Simulation summary

C1 Mg1 Sc3 in Pmmm, no. 47; r²SCAN; N(EF): 0.45 per eV per atom
Ag2 Ba3 Sn3 in Cmcm, no. 63; r²SCAN; N(EF): 0.67 per eV per atom
Fe3Ni6Ga in P21/m; r²SCAN; N(EF): 0.59 per eV per atom
Ca4 Zn1 in P-421c, no. 114; r²SCAN; N(EF): 0.77 per eV per atom
ordered Ta0.5Nb0.5C in R3m, no. 160; r²SCAN; N(EF): 0.065 per eV per atom
Al9 Fe3 La1 in C2/m, no. 12; r²SCAN; N(EF): 0.35 per eV per atom
As1 N1 Nb3 in Cmcm, no. 63; r²SCAN; N(EF): 0.50 per eV per atom
Au5 Ca8 Pd1 in I-4, no. 82; r²SCAN; N(EF): 0.58 per eV per atom
Al5 La2 Ni4 in Fmmm, no. 69; r²SCAN; N(EF): 0.47 per eV per atom
Ge1 Hf1 Pt2 in Cmcm, no. 63; r²SCAN; N(EF): 0.42 per eV per atom
Au3 Bi1 Ga4 Sr2 in P-4m2, no. 115; r²SCAN; N(EF): 0.32 per eV per atom
Au2 Rh1 Sr6 in P21/c, no. 14; r²SCAN; N(EF): 0.54 per eV per atom
Au4 Ca1 Cd2 in I4/mmm, no. 139; r²SCAN; N(EF): 0.27 per eV per atom
Mo4 Nb1 V3 in P4/mmm, no. 123; r²SCAN; N(EF): 0.60 per eV per atom
In2 Mo1 Pt9 in P4/mmm, no. 123; r²SCAN; N(EF): 0.44 per eV per atom
Co4 Ir3 Ni1 in C2/m, no. 12; r²SCAN; N(EF): 0.88 per eV per atom